r²SCAN predicts that TiTa5Nb4 (P4/mmm) has an energy above the convex hull of 30 meV per atom, a cohesion energy of 7.00 eV per atom, a DOS at E_F of 1.27 per eV per atom, a bare linear specific-heat coefficient γ_b of 29.8 mJ/(mol K²), a crystal density of 12.23 g cm⁻³ and a heat of formation with spin-orbit effects included of 0.019 eV per atom. r²SCAN predicts that Cu6Au12Ge (R-3) has an energy above the convex hull of 62 meV per atom, a cohesion energy of 3.58 eV per atom, a DOS at E_F of 0.28 per eV per atom, a bare linear specific-heat coefficient γ_b of 12.7 mJ/(mol K²), a crystal density of 15.58 g cm⁻³ and a heat of formation with spin-orbit effects included of 0.009 eV per atom. r2SCAN+rVV10 gives InSb3 (Cmcm) an energy above the convex hull of 73 meV per atom, a cohesion energy of 2.79 eV per atom, a DOS at E_F of 0.39 per eV per atom, a bare linear specific-heat coefficient γ_b of 3.64 mJ/(mol K²), a crystal density of 6.82 g cm⁻³ and a heat of formation with spin-orbit effects included of -0.029 eV per atom. r²SCAN gives RuPt3 (P4/nmm) an energy above the convex hull of 2 meV per atom, a cohesion energy of 5.85 eV per atom, a DOS at E_F of 1.33 per eV per atom, a bare linear specific-heat coefficient γ_b of 12.56 mJ/(mol K²), a crystal density of 19.2 g cm⁻³ and a heat of formation with spin-orbit effects included of -0.013 eV per atom. r²SCAN predicts that Ni4Rh2Cu3 (C2/m) has an energy above the convex hull of 60 meV per atom, a cohesion energy of 4.52 eV per atom, a DOS at E_F of 0.93 per eV per atom, a bare linear specific-heat coefficient γ_b of 19.71 mJ/(mol K²) and a crystal density of 9.97 g cm⁻³. r²SCAN predicts that TaNi4Al5 (P4/mmm) has an energy above the convex hull of 28 meV per atom, a cohesion energy of 5.06 eV per atom, a DOS at E_F of 0.36 per eV per atom, a bare linear specific-heat coefficient γ_b of 8.6 mJ/(mol K²), a crystal density of 7.22 g cm⁻³ and a heat of formation with spin-orbit effects included of -0.605 eV per atom. r²SCAN gives CrHfN (P4/nmm) an energy above the convex hull of 68 meV per atom, a cohesion energy of 6.09 eV per atom, a DOS at E_F of 0.45 per eV per atom, a bare linear specific-heat coefficient γ_b of 3.15 mJ/(mol K²), a crystal density of 11.1 g cm⁻³ and a heat of formation with spin-orbit effects included of -1.209 eV per atom. r²SCAN predicts that Ta4Nb3Au (Pmmm) has an energy above the convex hull of 42 meV per atom, a cohesion energy of 6.86 eV per atom, a DOS at E_F of 0.85 per eV per atom, a bare linear specific-heat coefficient γ_b of 16.08 mJ/(mol K²), a crystal density of 13.97 g cm⁻³ and a heat of formation with spin-orbit effects included of -0.053 eV per atom. r²SCAN gives V6SnSb (Amm2) an energy above the convex hull of 74 meV per atom, a cohesion energy of 4.37 eV per atom, a DOS at E_F of 0.65 per eV per atom, a bare linear specific-heat coefficient γ_b of 12.24 mJ/(mol K²), a crystal density of 7.30 g cm⁻³ and a heat of formation with spin-orbit effects included of -0.138 eV per atom. r²SCAN predicts that Pt12Si5 (I4/m) has an energy above the convex hull of 122 meV per atom, a cohesion energy of 5.96 eV per atom, a DOS at E_F of 0.35 per eV per atom, a bare linear specific-heat coefficient γ_b of 14.3 mJ/(mol K²), a crystal density of 16.42 g cm⁻³ and a heat of formation with spin-orbit effects included of -0.538 eV per atom. Measurements on it find a density of 16.11 g/cm³ (β, Ni12P5 type). r²SCAN predicts that FeV2S4 (C2/m) has an energy above the convex hull of 26 meV per atom, a cohesion energy of 4.72 eV per atom, a DOS at E_F of 0.12 per eV per atom, a bare linear specific-heat coefficient γ_b of 2.03 mJ/(mol K²) and a crystal density of 4.08 g cm⁻³. r2SCAN+rVV10 predicts that Au3Bi2Sb2 (C2/m) has an energy above the convex hull of 46 meV per atom, a cohesion energy of 3.14 eV per atom, a DOS at E_F of 0.38 per eV per atom, a bare linear specific-heat coefficient γ_b of 6.23 mJ/(mol K²), a crystal density of 11.51 g cm⁻³ and a heat of formation with spin-orbit effects included of 0.030 eV per atom. r2SCAN+rVV10 gives La5Se7 (C2/m) an energy above the convex hull of 35 meV per atom, a cohesion energy of 5.65 eV per atom, a DOS at E_F of 0.16 per eV per atom, a bare linear specific-heat coefficient γ_b of 4.4 mJ/(mol K²) and a crystal density of 5.76 g cm⁻³. r2SCAN+rVV10 predicts that Ba6Rh2IBr3 (C2/m) has an energy above the convex hull of 5 meV per atom, a cohesion energy of 3.91 eV per atom, a DOS at E_F of 0.56 per eV per atom, a bare linear specific-heat coefficient γ_b of 15.7 mJ/(mol K²), a crystal density of 5.25 g cm⁻³ and a heat of formation with spin-orbit effects included of -1.334 eV per atom. r²SCAN gives Y2Ni2Sn3 (Cmcm) an energy above the convex hull of 62 meV per atom, a cohesion energy of 4.49 eV per atom, a DOS at E_F of 0.48 per eV per atom, a bare linear specific-heat coefficient γ_b of 7.98 mJ/(mol K²), a crystal density of 7.30 g cm⁻³ and a heat of formation with spin-orbit effects included of -0.585 eV per atom. r2SCAN+rVV10 predicts that Nb2NiSe4S2 (C2/m) has an energy above the convex hull of 22 meV per atom, a cohesion energy of 4.79 eV per atom, a DOS at E_F of 0.16 per eV per atom, a bare linear specific-heat coefficient γ_b of 3.51 mJ/(mol K²) and a crystal density of 5.58 g cm⁻³.